First-principles data

| Formula | Symmetry | Theory | Remark | Net moment [μB per formula unit] |
|---|---|---|---|---|
| caesium hexachlorogermanate (Cs2GeCl6) | Fm-3m | r2SCAN | - | 0.00 |
| Cu2BeSnS4 | I-4 | r²SCAN+rVV10 | - | 0.00 |
| NaCaSbTe3 | P3m1 | r2SCAN | - | 0.00 |
| boron monosulfide (BS) | I4/m | r2SCAN | - | 0.00 |
| CoPt5Ni2 | I4/mmm | r2SCAN | another spin order may be lower | 5.40 |
| germanium(IV) fluoride (GeF4) | I-43m | r2SCAN | - | 0.00 |
| Mg4ZnO5 | C2/m | r²SCANh | - | 0.00 |
| Y8ZrN11 | P4/mmm | r2SCAN | - | 0.00 |
| Co4CuIn | F-43m | LDA | another spin order may be lower | 4.02 |
| cubic lead hafnium oxide | Pm-3m | HSE06 | - | 0.00 |
| Pt4In | Cmmm | r2SCAN | - | 0.00 |
| Bi3SbSe6 | P2_1/m | r²SCAN+rVV10 | - | 0.00 |
| Mg2PdO4 | Imma | r2SCAN | - | 0.00 |
| FeTi2O2(PO4)2 | P2_1/c | r²SCAN+U | the magnetic order is undecided | 4.00 |
| LiMn6Ge6 | P6/mmm | PBE | - | 12.63 |
| VPtSe3Te | C2/m | rev-vdW-DF2 | another spin order may be lower | 1.25 |